DFT results

Formula, Symmetry, Functional, Remark, Piezoelectric stress coefficient e14 [C m⁻²], Piezoelectric stress coefficient e36 [C m⁻²]
Ge1 In2 S1, "I-42d, No. 122", r²SCAN+rVV10 and r²SCAN, signs depend on the cell's orientation, 0.18, 0.09